DFT results

Q: What does r²SCAN with HSE06 band edges give for N on O's site in K2TeO3 [P-3]?
A: The transition level above valence band (0/-1) is 2.58 eV and the transition level below conduction band (0/-1) is 2.18 eV.

Task: estimate the r²SCAN+rVV10 with HSE06 band edges result for Co on V's site in alpha-V2O5 [Pmmn] (remark: further charges may be stable).
Answer: transition level above valence band (0/-1) 2.08 eV and transition level below conduction band (0/-1) 1.18 eV

Task: estimate the r²SCAN+rVV10 with HSE06 band edges result for Mg on La's site in La3CuGeSe7 [P63] (remark: further charges may be stable).
Answer: transition level above valence band (0/-1) 0.39 eV and transition level below conduction band (0/-1) 1.76 eV

Task: estimate the hybrid DFT (HSE06) result for Be on Al's site next to Y on Al's site in wurtzite AlN [P63mc].
Answer: transition level above valence band (0/-1) 1.13 eV and transition level below conduction band (0/-1) 4.47 eV

Task: estimate the r²SCAN with HSE06 band edges result for an oxygen-site vacancy in tetragonal Zn2SnO4 [No. 91] (8d site (0.01, 0.26, 0.76)) (remark: further charges may be stable).
Answer: transition level above valence band (+2/+1) 2.26 eV, transition level below conduction band (+2/+1) 1.00 eV, transition level above valence band (+1/0) 2.32 eV and transition level below conduction band (+1/0) 0.94 eV

Q: What does r²SCAN with HSE06 band edges give for Sc on Sr's site in SrSc2S4 [Pnma] (remark: further charges may be stable)?
A: The transition level above valence band (+1/0) is 1.89 eV and the transition level below conduction band (+1/0) is 0.45 eV.

Q: What does r²SCAN with HSE06 band edges give for interstitial H in BaHfF6 [Cmme]?
A: The transition level above valence band (+1/-1) is 6.21 eV and the transition level below conduction band (+1/-1) is 3.31 eV.

Task: estimate the r²SCAN with HSE06 band edges result for a bismuth interstitial in cubic Bi3Al5O12 [No. 230].
Answer: transition level above valence band (-1/-3) 3.18 eV and transition level below conduction band (-1/-3) 1.19 eV

Task: estimate the hybrid DFT (HSE06) result for a magnesium substitutional on scandium in rhombohedral Sc3GaO6 [No. 148].
Answer: transition level above valence band (+2/+1) 0.78 eV, transition level below conduction band (+2/+1) 5.49 eV, transition level above valence band (+1/-1) 1.03 eV and transition level below conduction band (+1/-1) 5.23 eV

Q: What does PBE0 give for a hydrogen interstitial defect in beta-Ga2O3 (remark: at or just beyond a band edge in HSE06)?
A: The transition level above valence band (+1/-1) is 4.79 eV and the transition level below conduction band (+1/-1) is 0.12 eV.

Q: What does DD-RSH-CAM give for a nitrogen-on-zinc antisite in tetragonal Zn2GaPN4 [No. 82] (on the 2a site, fractional coordinates 0, 0, 0) (remark: further charges may be stable)?
A: The transition level above valence band (+3/+2) is 0.07 eV, the transition level below conduction band (+3/+2) is 4.39 eV, the transition level above valence band (+2/+1) is 0.49 eV, the transition level below conduction band (+2/+1) is 3.97 eV, the transition level above valence band (+1/0) is 1.59 eV and the transition level below conduction band (+1/0) is 2.87 eV.

Q: What does r²SCAN with HSE06 band edges give for a nitrogen substitutional on oxygen in monoclinic Sr2Ge3O8 [No. 12] (site multiplicity 4, Wyckoff letter i, coordinates 0.09, 0, 0.4)?
A: The transition level above valence band (+1/0) is 0.58 eV, the transition level below conduction band (+1/0) is 4.08 eV, the transition level above valence band (0/-1) is 2.06 eV and the transition level below conduction band (0/-1) is 2.61 eV.